Computed values

ScZrRhIr (space group F-43m)
functional: DFT-r2SCAN
CIELAB lightness L*: 70
colour parameter a*: 4
yellowness (b*): 8
CIELAB chroma C*: 9

SrNi6In6 (space group Immm)
functional: DFT-r2SCAN
CIELAB lightness L*: 77
colour parameter a*: 4
yellowness (b*): 3
CIELAB chroma C*: 5

Cu3Au4Al (space group I4/mmm)
functional: DFT-r2SCAN
CIELAB lightness L*: 85
colour parameter a*: 8
yellowness (b*): 19
CIELAB chroma C*: 21

La4Mg (space group I4/mmm)
functional: DFT-r2SCAN
CIELAB lightness L*: 84
colour parameter a*: -1
yellowness (b*): -2
CIELAB chroma C*: 2

Co2CuAl3 (space group P4/mmm)
functional: DFT-r2SCAN
CIELAB lightness L*: 73
colour parameter a*: 3
yellowness (b*): 6
CIELAB chroma C*: 7

La6RuGe2 (space group P-62m)
functional: DFT-r2SCAN
CIELAB lightness L*: 78
colour parameter a*: 0.00
yellowness (b*): 0.00
CIELAB chroma C*: 1

HfZr3O (space group Pm-3m)
functional: DFT-r2SCAN
CIELAB lightness L*: 83
colour parameter a*: -3
yellowness (b*): 1
CIELAB chroma C*: 3

Sc2Pd5Sn (space group Pbam)
functional: DFT-r2SCAN
CIELAB lightness L*: 77
colour parameter a*: 0.00
yellowness (b*): -1
CIELAB chroma C*: 1

CaMgIr4 (space group F-43m)
functional: DFT-r2SCAN
CIELAB lightness L*: 86
colour parameter a*: 5
yellowness (b*): -5
CIELAB chroma C*: 8

Pd4Cu3Al2 (space group P-3m1)
functional: DFT-r2SCAN
CIELAB lightness L*: 83
colour parameter a*: 1
yellowness (b*): 9
CIELAB chroma C*: 9

RbYbS2 (space group R-3m)
functional: r2SCAN+rVV10
CIELAB lightness L*: 43
colour parameter a*: 2
yellowness (b*): -10
CIELAB chroma C*: 10

LaYRhGe (space group Amm2)
functional: DFT-r2SCAN
CIELAB lightness L*: 74
colour parameter a*: 2
yellowness (b*): 2
CIELAB chroma C*: 2